* MnMo<sub>2</sub>S<sub>4</sub> in C2/m: DFT-r2SCAN conventional cell volume (Z = 2) 239.5 Å³, volume per atom 17.11 Å³
* NiSi<sub>3</sub>Tm<sub>3</sub> in C2/m: DFT-r2SCAN volume of the unit cell (28 atoms) 523.6 Å³